First-principles data

crystal & space group & system & theory & remark & result \\
\hline
Y$_{2}$NiIr$_{6}$ & R-3m, #166 & - & r2SCAN & - & volumetric mass density 15.13 g/cm^3; formation energy with respect to competing phases -6 meV/atom; atomisation energy per atom 6.77 eV/atom; DOS at the Fermi level 0.86 per eV per atom \\
CrGe & Amm2, #38 & - & r2SCAN & - & max. atomic moment 2.46 μB; saturation magnetic polarisation J$_{s}$ 0.00 T; abs((N_↑ − N_↓)/(N_↑ + N_↓)) at E$_{F}$ 0.0 %; ferromagnetic stabilization energy relative to the lowest competing magnetic order -179.2 meV per magnetic atom \\
SnSSe & Cm & sheet, 2 layers & PET-OMAD-S+D3(BJ) (machine-learned potential) & - & cleaving energy 0.58 J/m2 \\
Fe$_{2}$PCl & P4mm, #99 & two-dimensional (2D) nanosheet, 3 layers thick & r2SCAN+rVV10 & doubtful & cleaving energy 0.48 J/m2 \\